phonons at Γ and the response to a field (r2SCAN+rVV10) predicts that Be5Se2Te3 (C2) (temperature: 600, bands: hse06, carriers: holes, doping: 19) has a static dielectric constant εs (AMSET input) of 8.0 and an effective polar optical phonon energy ħω_po of 65 meV. r2SCAN meta-GGA gives Al2Mo3Ti3 (Pmm2) a mass density of 6.428 g/cm³, a mean nearest-neighbour distance of 2.543 Å, a length of lattice vector a of 5.009 Å, a b of 5.051 Å, a lattice constant c of 4.956 Å and an average distance from the Ti site to its 14 nearest neighbors of 2.909 Å. r2SCAN+rVV10 predicts that 2H-Te2W (P6_3/mmc) ([11-20] axis strained uniaxially by -0.75%) has a theoretical minimum direct band gap of 1.096 eV. r2SCAN+rVV10 with HSE06 band edges gives cubic CsPbBr3(110) on top of cubic NbRuSb(110) a VBO (CsPbBr3 relative to NbRuSb) of -0.105 eV and a CBO (CsPbBr3 relative to NbRuSb) of -0.0759 eV. r2SCAN meta-GGA predicts that Cu2AlBSe4 (I-4) (at 600 K) has an upper cut-off frequency enclosing 50% of the integrated spectral thermal conductivity κ(ω) for 100 nm grains of 46 cm-1 and an upper cut-off frequency enclosing 90% of the integrated spectral thermal conductivity κ(ω) for 100 nm grains of 103 cm-1. r2SCAN meta-GGA gives Heusler Ni2ScSn (Fm-3m) a superconducting transition temperature for μ* = 0.10 of 1.5 K and a superconducting transition temperature for μ* = 0.16 of 0.43 K. r2SCAN meta-GGA predicts that Zr2Au4Zn3 (C2/m) has a worst-axis ρ0λ of 23.9 ×10⁻¹⁶ Ω m². r2SCAN+rVV10 predicts that Ba2IrNSe (P4/mmm) has a mean atomic volume of 24.9 A^3/atom. PET-OMat-S (machine-learned potential) predicts that KRhSe2 (R-3m) has a bulk modulus of 50 GPa. r2SCAN+rVV10 predicts that amorphous TiO2-HfO2-Ta2O5 (molar ratio 62.3:28.4:9.3) (remark: a learned potential made the glass) has an electronic contribution to the dielectric constant of 5.09 and a static relative permittivity of 26.5. r2SCAN meta-GGA predicts that LaGa3Ge (Cmcm) has a mean atomic volume of 20.9 A^3/atom. r2SCAN's bands and phonons, by Fröhlich's formula gives HgO6Sr2W (P2_1/c) a dimensionless Fröhlich carrier–phonon coupling (greater of αe and αh, r²SCAN phonons) of 2.6.